First-principles data

Formula & Symmetry & Functional & Unit cell volume [Å³] & Number of formula units Z & Volume per atom [Å³] \\
\hline
AgSn & Pm3̄m & LDA & 41.58 & 1 & 20.79 \\